Computed values

Ga(010) deposited on Sc₂Si₂O₇(110) by r2SCAN+rVV10 (remark: this method failed a lab check: a work of adhesion's change between two substrates) → work of separation W_sep 0.51 J/m^2, work of adhesion Wad (at most 2γ_metal) 0.51 J/m^2, equilibrium wetting angle θeq 128 degrees
CaMg₃Ge₂ (space group C2/m) by r2SCAN → real part of the dielectric function at 633 nm 12, imaginary permittivity ε″ at 633 nm 24
chalcopyrite AgAlS₂, samarium substitutional on silver by r2SCAN with HSE06 band edges (remark: 4f levels left out) → ε(2+/+) − Ev 2.20 eV, Ec − ε(2+/+) 0.95 eV, ε(+/0) − Ev 2.74 eV, Ec − ε(+/0) 0.42 eV
ordered ZnSe₀.₇₅S₀.₂₅ (space group R3m), lithium substitutional on zinc, site 3a: 0 0 0.74 by DD-RSH-CAM (remark: further charges may be stable) → ε(+/-) − Ev 0.17 eV, Ec − ε(+/-) 2.93 eV
La2RhSi3 (space group P6/mmm), (10-11) surface by r2SCAN → workfunction 2.99 eV
Rb₂KTcO₄ (space group I-4) by r2SCAN → m*_DOS (electrons) 1.9 m_e, CB effective density of states at 300 K 6.8e+19 cm^-3, splitting between the lowest and second-lowest conduction bands 0.65 eV, mh 11 m_e, m*_DOS,h 20 m_e, effective density of states at the valence band edge at 300 K 2.2e+21 cm^-3
Ba2Ca2P2S (space group I4/mmm) by r2SCAN+rVV10 shifted to the HSE06 gap → theoretical onset–gap separation (E_onset − E_gap) 0.08 eV, direct absorption onset at α = 10 μm⁻¹ 2.27 eV, direct optical absorption coefficient α at λ = 589 nm 6.0 per μm, photovoltaic efficiency limit of a 0.5 μm film from direct optical transitions 29.8 %
YCrF6 (space group R-3), -4.5% biaxial strain in the (0001) plane, other dimensions held by HSE06 → mean nearest-neighbor separation 1.935 Å, minimum distance from Y to its nearest neighbors 2.168 Å, longest center-to-vertex distance in the Y coordination polyhedron 2.168 Å
AgInS2 (space group R-3m), Ag and In on each other's sites, charge: 0 by r2SCAN → antisite pair formation energy (nearby sites) 0.89 eV
Rb₄Cu₂BiAs (space group Amm2) by r2SCAN+rVV10 → first-neighbor distance r(Cu–As) 2.30 Å, first-neighbor distance r(Cu–Bi) 2.59 Å, nearest-neighbour Rb–Rb distance 3.43 Å, first-neighbor distance r(Rb–As) 3.56 Å
AgFeBr₄ (space group P-42c) by HSE06 → theoretical electronic band gap 2.53 eV
B₂S₃-I by revPBE+D3 → E_f -0.40 eV per atom [observed: formation enthalpy -60.3 kcal/mol (298.15 K, crystalline)]